Simulation summary

## Li2BrCl (space group P4/mmm)
DFT (PBE) results
unit cell volume (4 atoms): 76.15 Å³
volume per atom: 19.04 Å³

## triclinic BaLa₂O₄ (space group #1)
HSE06 hybrid DFT results
unit cell volume (Z = 10): 1429 Å³
volume per atom: 20.42 Å³

## HfMnPt6 (space group Fm-3m)
r2SCAN meta-GGA results
unit cell volume: 498.9 Å³
number of atoms in the cell: 32
volume per atom: 15.59 Å³

## MoNS (space group R-3m)
r2SCAN+rVV10 results
unit cell volume (hexagonal axes): 245.5 Å³
number of atoms in the cell: 18

## tetragonal Sc₂OS₂ (space group #129)
r2SCAN meta-GGA results
unit cell volume (10 atoms): 172.7 Å³
volume per atom: 17.27 Å³

## tetragonal Zn₂SnO₄ (space group #122)
SOGGA11 results
unit cell volume (28 atoms): 394.4 Å³

## trigonal Cd₄S₃Se (space group #156)
Stillinger-Weber (force field) results
unit cell volume (8 atoms): 204.2 Å³
volume per atom: 25.52 Å³

## In3Al3N5P (space group P3m1)
PET-OMAD-S (machine-learned potential) results
unit cell volume: 168.4 Å³
number of formula units Z: 1

## cubic Sr₃Ni₄Ge₄ (space group #217)
r2SCAN meta-GGA results
unit cell volume: 419.8 Å³
number of atoms in the cell: 22
volume per atom: 19.08 Å³

## trigonal Sr₅Nb₄O₁₅ (space group #165)
r2SCAN+rVV10 results
unit cell volume: 632.2 Å³
number of formula units Z: 2

## rhombohedral Na₃Te₂Br (space group #167)
r2SCAN+rVV10 results
unit cell volume (hexagonal axes): 1103 Å³
number of atoms in the cell: 36

## C4H12Cl4S2Zr (space group Cc)
r2SCAN+rVV10 results
unit cell volume: 1294 Å³
number of formula units Z: 4
volume per atom: 14.06 Å³